{"formula": "Zn9Pt4Ba", "sg": "I4/mcm", "xc": "r²SCAN", "colour parameter L*": 84, "a* value": 2, "CIE b*": 9, "CIELAB chroma C*": 9}
{"formula": "amorphous Hf31Zr24Mg23Al22 oxide", "xc": "r²SCAN+rVV10", "remark": "a learned potential made the glass", "electronic contribution to the dielectric constant": 3.88, "zero-frequency dielectric constant": 17.0}
{"formula": "AlCu3Y3", "sg": "C2/m", "xc": "r²SCAN", "hull distance [meV atom⁻¹]": 50, "cohesive energy (E_coh) [eV atom⁻¹]": 4.24, "ρ_calc [g/cc]": 5.50}
{"formula": "GaZnON", "sg": "Pca2_1", "case": "vacancy on the gallium sublattice, equilibrated with the crystal's decomposition phases", "xc": "r²SCAN with HSE06 band edges", "remark": "further charges may be stable", "midgap formation energy [eV]": 6.55}
{"formula": "Sn2Ca3O7", "sg": "Cmcm", "xc": "r²SCAN", "volume per atom [Å³/atom]": 13}
{"formula": "ZnMgSSe", "sg": "Pmm2", "case": "+2% (001) biaxial strain", "xc": "r²SCAN", "computed band gap [eV]": 2.6}
{"formula": "InP/In0.625Al0.3125Ga0.0625As0.75P0.25 on InP(001)", "xc": "HSE06+SOC", "conduction band step from InP to In0.625Al0.3125Ga0.0625As0.75P0.25 [eV]": 0.068, "valence band step from In0.625Al0.3125Ga0.0625As0.75P0.25 to InP [eV]": -0.212, "computed band gap E_g of InP [eV]": 1.384, "computed band gap E_g of In0.625Al0.3125Ga0.0625As0.75P0.25 [eV]": 1.240}
{"formula": "C10H17ON", "sg": "P1", "xc": "r²SCAN+rVV10", "hull distance [meV atom⁻¹]": 109, "cohesive energy (E_coh) [eV atom⁻¹]": 4.48, "ρ_calc [g/cc]": 1.20}
{"formula": "GaV5C2", "sg": "Immm", "case": "(010) face", "xc": "r²SCAN", "surface formation energy [J m⁻²]": 2.8}
{"formula": "HfAgRbTeSe2", "sg": "P2_1/m", "xc": "r²SCAN+rVV10", "occupied Te 5s band center relative to the valence band maximum [eV]": -11.55, "per-atom electron population of the occupied Te(5p) states": 4.7, "occupied Te 5p band center relative to the valence band maximum [eV]": -2.87, "per-atom electron population of the occupied Se(4p) states": 4.7, "occupied Se 4p band center relative to the valence band maximum [eV]": -3.60}
{"formula": "In4PdMg", "sg": "Cmcm", "xc": "r²SCAN", "partial DOS of Pd 4d states at E_F per eV and Pd atom": 0.099, "partial DOS of In 5s states at E_F per eV and In atom": 0.070, "partial DOS of In 5p states at E_F per eV and In atom": 0.25}
{"formula": "AcMn2I8", "sg": "C2/m", "xc": "r²SCAN+U+rVV10", "occupied I 5p band center relative to the valence band maximum [eV]": -1.42}
{"formula": "Pr4N2Se3", "sg": "C2/c", "xc": "r²SCAN", "elastic modulus c44 [GPa]": 31.6, "elastic modulus c55 [GPa]": 39.2, "elastic modulus c66 [GPa]": 34.2, "elastic modulus c15 [GPa]": -3.5, "elastic modulus c25 [GPa]": 12.2, "elastic modulus c35 [GPa]": 10.8}
{"formula": "MnTi2B2", "sg": "P4/mbm", "xc": "r²SCAN", "net magnetic moment μ [Bohr magnetons per atom]": 0.0}
{"formula": "PbSr2BaF8", "sg": "I4/mmm", "xc": "r²SCAN", "mean static relative permittivity ε_s": 11.4, "average polar phonon energy [meV]": 41, "mean phonon frequency [meV]": 24}
{"formula": "Mo5Ta3", "sg": "C2", "xc": "r²SCAN+SOC", "DOS near E_F (about ±0.2 eV) [states/eV per atom]": 0.491}
{"formula": "SO2", "sg": "Ama2", "xc": "LDA", "remark": "doubtful: it includes the strain energy of another functional's geometry", "E_form [eV atom⁻¹]": -1.2}
{"formula": "ReY2B6", "sg": "Pbam", "xc": "r²SCAN", "bulk modulus K [GPa]": 212}
{"formula": "Er3AlC", "sg": "Pm-3m", "xc": "r²SCAN+SOC", "remark": "The undoped crystal's own electrons and holes change the coefficient by 10 μV/K or more up to 10²⁰ per cm³ at 300 K, up to 10²¹ at 600 K and up to 10²¹ at 900 K, and the second set's often at heavier doping and lower temperature too. Those values, of which some even have their sign reversed, hang on the overlap, and on giving electrons and holes the same relaxation time. r2SCAN can close a real gap. In the DFT code and without spin-orbit coupling, HSE06 gives these bands no gap", "intrinsic σ/τ at 300 K [×10¹⁸ per Ω m s]": 16, "intrinsic σ/τ at 600 K [×10¹⁸ per Ω m s]": 20, "intrinsic σ/τ at 900 K [×10¹⁸ per Ω m s]": 26}
{"formula": "AlOsNb6", "sg": "Pm-3", "case": "(221) face", "xc": "r²SCAN", "surface formation energy [J m⁻²]": 2.7}
{"formula": "Zr8Cu", "sg": "I4/mmm", "case": "(100) surface, 14.2 Å film", "xc": "r²SCAN", "work function Φ [eV]": 3.4}
{"formula": "Ir5TaTi6", "sg": "Immm", "xc": "r²SCAN", "per-atom electron population of the occupied Ti(3d) states": 2.8, "centre of gravity of the occupied Ti 3d states with respect to the Fermi energy [eV]": -2.85, "per-atom electron population of the occupied Ta(5d) states": 4.4, "centre of gravity of the occupied Ta 5d states with respect to the Fermi energy [eV]": -1.97, "per-atom electron population of the occupied Ir(5d) states": 8.0, "centre of gravity of the occupied Ir 5d states with respect to the Fermi energy [eV]": -3.89}
{"formula": "Nb2B", "sg": "I4/mcm", "xc": "r²SCAN", "per-atom electron population of the occupied Nb(4d) states": 4.1, "centre of gravity of the occupied Nb 4d states with respect to the Fermi energy [eV]": -2.35, "per-atom electron population of the occupied B(2p) states": 2.5, "centre of gravity of the occupied B 2p states with respect to the Fermi energy [eV]": -2.93}
{"formula": "C14H16CdN2O6S", "sg": "C2/c", "xc": "r²SCAN+rVV10", "volume per atom [Å³/atom]": 9}